| Crystal | Space group | System | Functional | Remark | Result |
|---|---|---|---|---|---|
| α-quartz SiO2 | P3221 | P on Si's site next to a vacancy of O | PBE0 | - | transition level above valence band (+1/0) 5.91 eV |
| tetragonal CrSnV | P4/nmm | - | DFT-r2SCAN | - | largest atomic moment 3.42 μB; magnetisation 0.00 T; size of the spin polarisation at Fermi level 0.00 %; lead of parallel spins over the best other order -334.2 meV per magnetic atom |
| cubic ordered Ba0.5Ca0.5Pt2 | F-43m | - | DFT-r2SCAN | - | states at the Fermi level 0.75 per eV per atom |
| orthorhombic caesium zinc phosphate | Pna2_1 | - | r²SCAN+SOC | - | valence spin splitting 0.00 meV; conduction spin splitting 0.00 meV |
| TiTaNbMo | Imm2 | - | DFT-r2SCAN | - | unscreened plasma energy of free electrons 5.39 eV; least unscreened plasma energy over polarisations 4.29 eV; lowest plasmon 14.18 eV; plasmonic quality −ε1/ε2 at 633 nm 0.18; sunlight absorbed by an opaque piece 35 %; daylight through a 10 nm film 22 % |
| hexagonal CuLaO2 | P6_3/mmc | - | DFT-r2SCAN | - | energy above hull 19 meV/atom; cohesive energy 5.87 eV/atom; density 5.38 g/cm³ |
| hexagonal CoGaO3 | P6_3/mmc | - | HSE06+BSE | - | energy of the lowest bright exciton 3.699 eV; onset of strong absorption (10 per μm) 3.554 eV |
| rhombohedral Ac2NaS6U | R3 | - | r²SCAN+rVV10 | - | electrons per atom (filled shells, Ac 6d) 1.6; electrons per atom (filled shells, Ac 5f) 0.5; band centre from the valence band top (filled shells, Ac 5f) -3.02 eV; electrons per atom (filled shells, U 6d) 2.7; electrons per atom (filled shells, U 5f) 2.8; band centre from the valence band top (filled shells, U 5f) -0.93 eV |
| monoclinic ordered MgTe0.5Se0.5 | Cm | magnesium vacancy, site 2a at 0.23 0 0.74 | DFT-HSE06 | further charges may be stable | transition level above valence band (-1/-2) 1.31 eV; transition level below conduction band (-1/-2) 1.70 eV |
| AgCu | R-3m | - | RPA@r²SCAN | - | formation energy 0.1 eV/atom |
| monoclinic ordered AlP0.25As0.75 | Pm | neutral arsenic self-interstitial, 32-atom cell, from the pure elements | rVV10 | doubtful: it includes the strain energy of another functional's geometry | formation energy 3.4 eV |
| orthorhombic Bi2Ca5Sn2 | Cmce | - | r²SCAN+rVV10 | - | mean Bader charge (Ca) 1.37 e; mean Bader charge (Sn) -1.56 e; mean Bader charge (Bi) -1.87 e |
| tetragonal Nb5S2 | I4/mmm | (001) slab, S termination above Nb | r²SCAN+rVV10 | - | work function 4.2 eV |
| tetragonal Hf2InNb2 | I4/mmm | - | DFT-r2SCAN | - | volume 20 Å³/atom |
| monoclinic O6PdSr2Ti | P2_1/c | - | r²SCAN shifted to the HSE06 gap | - | refractive index at 589 nm (along b) 2.76; refractive index at 589 nm (nearly perpendicular to the bc plane) 2.77; refractive index at 589 nm (at 10° from c) 2.78 |
| tetragonal Co2Ge2Pd | P4/mbm | - | DFT-r2SCAN | - | permittivity at 633 nm (ε1) 1.0; permittivity at 633 nm (ε2) 16 |
| CaAg2GeSe4 | Pmn21 | - | r²SCAN+rVV10 | - | mean Bader charge (Ag) 0.29 e; mean Bader charge (Ca) 1.53 e; mean Bader charge (Ge) 1.07 e; mean Bader charge (Se) -0.79 e |
| C3H12Ga2N2Se7 | P21 | - | r²SCAN+rVV10 | - | energy above hull 16 meV/atom; cohesive energy 3.62 eV/atom; density 3.40 g/cm³ |
| orthorhombic CaN3Zr2 | Immm | - | DFT-r2SCAN | - | elastic constant (C44) 113 GPa; elastic constant (C55) 5.6 GPa; elastic constant (C66) 94.4 GPa |
| BaYMg6 | P-6m2 | - | DFT-r2SCAN | - | calculated band gap 0.0 eV |
| monoclinic Ag6O20Te4W3 | C2/c | - | DFT-r2SCAN | - | electron mass (at 26° from the normal to the ab plane) 3.6 m_e; electron mass (at 9° from [10−1]) 6.6 m_e; electron mass (along b) 13 m_e |
| monoclinic AgKPuSe2Te | P2_1/m | - | r²SCAN+rVV10 | - | calculated band gap with spin-orbit coupling 0.00 eV |
| orthorhombic AlO5ScSr2 | Ima2 | at 600 K | DFT-r2SCAN | - | lattice thermal conductivity 1.9 W/(m K); isotopically pure lattice thermal conductivity 1.9 W/(m K); lattice thermal conductivity in 100 nm grains 1.7 W/(m K); lattice thermal diffusivity 0.66 mm²/s; isochoric heat capacity 2.80 MJ/(m³ K); heat capacity weighted anharmonic linewidth percent of frequency 7.4 |
| rhombohedral ordered Mg0.2Hg0.4Zn0.4S | R3m | - | DFT-PBEsol | - | bulk modulus 65 GPa |